{"compound": "GeMg2PbSb4", "space_group": "I-4", "method": "GGA-PBEsol", "volume of the conventional unit cell (16 atoms) [Å³]": 535.5}